| Formula | Symmetry | System | Method | Remark | Result |
|---|---|---|---|---|---|
| rhombohedral Ce2Co15Al2 | #166 | - | r2SCAN with spin–orbit coupling | - | orbital magnetic moment of cerium with spins along c -0.260 μB; orbital contribution to the Ce magnetic moment with spins oriented along the a axis -0.250 μB |
| Hf3SnO8 | C2/c | - | DFT-r2SCAN | - | mass density 8.92 g/cm³; E_coh per atom 7.06 eV atom⁻¹ |
| Ba4IrIn | C2/c | - | DFT-r2SCAN | - | mean atomic volume 39.7 Å³ per atom |
| hexagonal V3AsSe3 | #176 | - | DFT-HSE06 | - | calculated band gap 0.00 eV |
| orthorhombic Fe5Pt3 | #65 | - | DFT-r2SCAN | - | Fe 3d contribution to N(E_F) in states per eV per Fe atom 0.58; Pt 5d contribution to N(E_F) in states per eV per Pt atom 0.22 |
| Pm-3m LaSn3(110) on Im-3 IrP3(110) | - | - | r2SCAN+rVV10 with HSE06 band edges | this method failed a lab check: a barrier's change between two metals on one substrate | Φ_Bn 0.95 eV; Φ_Bp -0.25 eV |
| monoclinic CaMg3Ge2 | #12 | - | DFT-r2SCAN | - | interband contribution to ε_2 at 3 eV 19; interband contribution to ε_2 at 5 eV 5.3 |
| rhombohedral Sc4Ni2PtAu | #166 | - | DFT-r2SCAN | - | log-log slope of magnetic moment versus volume 12.5; bulk modulus (K) 123 GPa |
| hexagonal ordered ScSb0.5P0.5 | #194 | - | DFT-HSE06 | - | calculated SOC-corrected band gap 0.00 eV |
| tetragonal La2AgCuO2Te2 | #115 | - | DFT-r2SCAN | - | max. EO coefficient r_ij 1.58 pm/V; largest product of the cubed refractive index and the Pockels coefficient 35.1 pm/V; maximum electro-optic figure of merit n³r/ε (ε along the field) 1.84 pm/V |
| cubic Li3Ag2Ge3 | #224 | - | DFT-r2SCAN | - | Ag 4d orbital occupancy per atom 9.7; normalized first moment of the occupied Ag 4d projected density of states about E_F -5.66 eV; Ge 4s orbital occupancy per atom 1.7; normalized first moment of the occupied Ge 4s projected density of states about E_F -8.42 eV; Ge 4p orbital occupancy per atom 3.2; normalized first moment of the occupied Ge 4p projected density of states about E_F -3.20 eV |
| orthorhombic LaHfTaO6 | #33 | - | r2SCANh | - | calculated band gap 5.52 eV |
| tetragonal Ti2WRh3 | #123 | - | DFT-PBEsol | - | incompressibility 243 GPa |
| Ra2EuMoO6 | Fm-3m | - | DFT-r2SCAN | - | shortest Mo–O bond length 1.95 Å; shortest Eu–O bond length 2.35 Å; shortest Ra–O bond length 3.05 Å |
| bismuthinite (Bi2S3) | #62 | Sn substituting for Bi, Wyckoff position 4c at (0.01, 0.25, 0.17), growth conditions giving the defect its lowest formation energy | r2SCAN+rVV10 with HSE06 band edges | further charges may be stable | formation energy with the Fermi level at midgap 0.69 eV |
| orthorhombic Lu2ZrO5 | #63 | - | PET-MAD, harmonic, on a structure that the potential relaxed and DFT didn't | - | lowest Γ-point optical phonon frequency from a machine-learned potential (negative if imaginary) 80 cm-1; ω_max(Γ) (MLIP, no LO-TO splitting) 698 cm-1; lowest vibrational wavenumber among modes that double the unit cell (machine-learned force field, negative when imaginary) 37 cm-1; imaginary soft-mode frequency from an ML potential (most negative value, 0 if none) 0 cm-1; highest phonon frequency from a machine-learned interatomic potential 727 cm-1; first moment of the normalised phonon DOS from a machine-learned potential 323 cm-1 |
| Y3O3S | R-3 | electrons | HSE06 with spin–orbit coupling | - | Seebeck coefficient at 300 K and a carrier concentration of 1e+18 cm⁻³ -461 uV/K; Seebeck coefficient at 300 K and a carrier concentration of 1e+19 cm⁻³ -273 uV/K; Seebeck coefficient at 300 K and a carrier concentration of 1e+20 cm⁻³ -129 uV/K; Seebeck coefficient at 300 K and a carrier concentration of 1e+21 cm⁻³ -27 uV/K |
| triclinic TlAuI6 | #2 | - | r2SCAN+rVV10 | - | electron m* at 20° relative to [1−11] 0.27 mₑ; electron m* at 4° relative to [10−1] 0.53 mₑ; electron m* at 30° relative to [111] 3.7 mₑ |
| K2CuCl4·2H2O | P42/mnm | - | DFT-HSE06 | - | largest absolute integrated magnetization in any Cu atomic sphere 0.74 μB |
| trigonal VTi2Si3C6 | #156 | +2% strain applied along the [11-20] axis | DFT (LDA) | - | density of states within about 0.4 eV of the Fermi energy 0.323 states/eV per atom |
| orthorhombic Sc2TiCu3 | #65 | - | DFT-r2SCAN | - | mean atomic volume 16.1 Å³ per atom |
| orthorhombic Sr2AgAuCo2Si4 | #21 | - | rev-vdW-DF2 | - | calculated band gap 0.00 eV |
| InP/In0.625Al0.375As heterostructure, coherently strained to (001)-oriented In0.625Al0.375As | - | - | HSE06 with spin–orbit coupling | - | CBO (second layer relative to the first layer) 0.042 eV; VBO (first layer relative to the second layer) -0.217 eV; calculated band gap E_g of the first layer 1.308 eV; calculated band gap E_g of the second layer 1.133 eV |
| R-3m RbPrSe2(10-11) on Pna21 MgGeN2(100) | - | - | r2SCAN+rVV10 with HSE06 band edges | 4f levels left out | VBO (film relative to the substrate) 1.26 eV; CBO (film relative to the substrate) -0.39 eV |
| InAl3Se4 | P63mc | at 4.5 GPa | CHGNet 0.3.0+D3(BJ) (machine-learned potential) | without LO-TO splitting | highest-frequency Γ mode without LO–TO splitting 374 cm-1 |
| Pt2NiAl3 | R3m | - | SevenNet-l3i5 (machine-learned potential) | - | formation energy -0.65 eV atom⁻¹ |
| Mg2AgZn3 | R-3m | - | DFT-r2SCAN | - | incompressibility 80 GPa |
| tetragonal BeCdSi2As4 | #82 | hole transport | HSE06 with spin–orbit coupling | - | Seebeck coefficient at 300 K and a carrier concentration of 1e+18 cm⁻³ 401 uV/K; Seebeck coefficient at 300 K and a carrier concentration of 1e+19 cm⁻³ 231 uV/K; Seebeck coefficient at 300 K and a carrier concentration of 1e+20 cm⁻³ 117 uV/K; Seebeck coefficient at 300 K and a carrier concentration of 1e+21 cm⁻³ 50 uV/K |
| MgCr2Se4 | C2/m | - | DFT-r2SCAN | - | mass density 5.04 g/cm³; energy above the convex hull of competing phases 14 meV/atom; E_coh per atom 3.70 eV atom⁻¹ |
| monoclinic Mn2PtS6 | #12 | calculated at 600 K | r2SCAN+rVV10 | - | κ_ph 15 W/(m·K); isotopically pure κ_ph 16 W/(m·K); lattice thermal conductivity of a polycrystal with 100 nm grains 9.5 W/(m·K); lattice contribution to the thermal diffusivity 7.4 mm²/s; constant-volume heat capacity 2.10 MJ/(m³ K); heat-capacity-weighted anharmonic phonon linewidth as a percentage of frequency 0.80 |
| Ba2ScO3Cl | P4/nmm | - | DFT-HSE06 | - | calculated minimum direct band gap 5.22 eV; calculated SOC-corrected band gap 4.95 eV |
| triclinic Rb2AgPS4 | #2 | n-type conduction | HSE06 with spin–orbit coupling | - | maximum power factor divided by relaxation time at 300 K 9.5 ×10¹⁰ W/(m K² s); maximum power factor divided by relaxation time at 600 K 20 ×10¹⁰ W/(m K² s); maximum power factor divided by relaxation time at 900 K 29 ×10¹⁰ W/(m K² s) |